Simulation summary

1. VCsH2Br8 (P-1, triclinic): r2SCAN+rVV10 electron mass (at 12° from b) 3.2 m_e, electron mass (at 21° from a) 4.2 m_e, electron mass (at 2° from the normal to the ab plane) 12 m_e
2. C9H8Cl3NO2 (P-1, triclinic): r2SCAN+rVV10 electron mass (at 19° from [1−11]) 2.2 m_e, electron mass (at 16° from [11−1]) 3.9 m_e, electron mass (at 25° from [111]) 24 m_e
3. NbAg3Te2Se2 (Cmm2, orthorhombic): r2SCAN+rVV10 electron mass (along a) 0.84 m_e, electron mass (along b) 1.2 m_e, electron mass (along c) 1.7 m_e
4. InAuO2 (P6_3/mmc, hexagonal): r²SCAN electron mass (in the ab plane) 0.42 m_e, electron mass (along c) 0.40 m_e